DFT results

Calculations on Ba2Mg (P4/mmm) with r2SCAN meta-GGA yield an energy above the convex hull of 16 meV atom⁻¹, an energy of cohesion of 1.96 eV/atom, a D(E_F) of 0.96 per eV per atom, a band value of the electronic specific heat coefficient of 6.75 mJ/(mol K²) and a theoretical density of 3.27 g/cm^3.
With r2SCAN meta-GGA, we obtain for ordered Ba₀.₅Sr₀.₅V₂N₄ (P-31m) a 50 K vibrational entropy of 10.5 J/(mol K), a 100 K vibrational entropy of 35.7 J/(mol K), a 200 K vibrational entropy of 88.9 J/(mol K), a 298 K vibrational entropy of 133.7 J/(mol K), a 600 K vibrational entropy of 235.2 J/(mol K) and a 1000 K vibrational entropy of 318.5 J/(mol K).
Calculations on TiAl3-type Pt₃V with PBEsol+DMFT yield a linear specific heat coefficient γ of 16.980 mJ/(mol K²).
With r2SCAN meta-GGA, we obtain for TlCuPu2O8 (Cmmm) an energy above the convex hull of 101 meV atom⁻¹, an energy of cohesion of 4.92 eV/atom, a D(E_F) of 0.09 per eV per atom, a band value of the electronic specific heat coefficient of 2.5 mJ/(mol K²), a theoretical density of 9.19 g/cm^3 and a formation energy per atom including spin-orbit coupling of -2.044 eV/atom.